Q: What does r²SCAN give for L10 NiPt (space group P4/mmm)?
A: The elastic constant (C11) is 373 GPa, the elastic constant (C12) is 156 GPa, the elastic constant (C13) is 189 GPa, the elastic constant (C33) is 296 GPa, the elastic constant (C44) is 137 GPa and the elastic constant (C66) is 82.1 GPa.

Q: What does r²SCAN give for orthorhombic tantalum niobium antimonide Ta2NbSb (space group Ama2)?
A: The elastic constant (C44) is 129 GPa, the elastic constant (C55) is 72.3 GPa and the elastic constant (C66) is 72.2 GPa.

Q: What does r²SCAN give for tetragonal LaNi4Al8 intermetallic (space group I4/mmm)?
A: The elastic constant (C11) is 279 GPa, the elastic constant (C12) is 57.0 GPa, the elastic constant (C13) is 56.7 GPa, the elastic constant (C33) is 254 GPa, the elastic constant (C44) is 75.2 GPa and the elastic constant (C66) is 82.1 GPa.

Task: estimate the r²SCAN+U result for SrV2(P2O7)2 (space group P-1).
Answer: elastic constant (C24) 2.3 GPa, elastic constant (C25) -22.2 GPa, elastic constant (C26) 4.5 GPa, elastic constant (C34) -16.1 GPa, elastic constant (C35) -4.8 GPa and elastic constant (C36) 23.1 GPa